First-principles data

Task: estimate the r²SCAN+rVV10 result for RbY2CuS6 (C2/m).
Answer: total spin moment 0.00 μB/formula unit

Task: estimate the vdW-DF-cx result for Pb2TeBr2 (R-3m).
Answer: total spin moment 0.00 μB/formula unit

Q: What does PBEsol give for VPd3 (P63/mmc)?
A: The total spin moment is 0.00 μB/formula unit.

Task: estimate the PBE+U result for BaBi2Co2O7 (C2).
Answer: total spin moment 0.00 μB/formula unit

Task: estimate the r2SCAN result for AgPO3 (P212121).
Answer: total spin moment 0.00 μB/formula unit

Q: What does r2SCAN give for Cs2RbYF6 (C2/c)?
A: The total spin moment is 0.00 μB/formula unit.

Q: What does r2SCAN give for PtTaN2 (P63/mmc)?
A: The total spin moment is 0.00 μB/formula unit.

Q: What does r²SCANh give for Mn2InTaO6 (R3)?
A: The total spin moment is 0.00 μB/formula unit.

Task: estimate the r2SCAN result for SrB2O3F2 (P321).
Answer: total spin moment 0.00 μB/formula unit

Task: estimate the r2SCAN result for BeUN2 (Cmcm).
Answer: total spin moment 0.00 μB/formula unit

Q: What does HSE06 give for In5Al7S18 (P1)?
A: The total spin moment is 0.00 μB/formula unit.

Q: What does HSE06 give for SrGe4O9 (P321)?
A: The total spin moment is 0.00 μB/formula unit.

Q: What does r2SCAN give for MnAl2 (Cmcm)?
A: The total spin moment is 0.00 μB/formula unit.

Q: What does r²SCAN+rVV10 give for VPO2F6 (P1)?
A: The total spin moment is 0.00 μB/formula unit.

Q: What does r2SCAN give for HfVZn2 (P-4m2)?
A: The total spin moment is 0.78 μB/formula unit.

Task: estimate the r2SCAN result for Ir2Si (I4/mmm).
Answer: total spin moment 0.00 μB/formula unit